compound & symmetry & system & theory & result \\
\hline
SrCu2Si2 & I4/mmm & - & r2SCAN & phonon-limited resistivity at room temperature along the most conductive direction (r2SCAN, with any spin-orbit correction) 7.76 μΩ-cm \\
Nb2N & I41/amd & spin-orbit: if heavy & r2SCAN & phonon-limited resistivity at room temperature along the most conductive direction (r2SCAN, with any spin-orbit correction) 27.49 μΩ-cm; resistivity anisotropy ρ_max/ρ_min (r2SCAN, with any spin-orbit correction) 1.00; Ziman resistivity ρe-ph at T = 77 K (r²SCAN plus SOC correction, if any) 3.47 μΩ-cm; temperature coefficient of the phonon-limited resistivity at room temperature (r2SCAN, with any spin-orbit correction) 0.382 % per K; Drude momentum relaxation time of electrons at room temperature in r2SCAN, with any spin-orbit coupling correction included 9.9 fs; r²SCAN intraband plasma frequency with spin-orbit coupling correction, if any 4.24 eV \\
Sc10Al4O3 & I4/mmm & - & r2SCAN & phonon-limited resistivity at room temperature along the most conductive direction (r2SCAN, with any spin-orbit correction) 62.06 μΩ-cm \\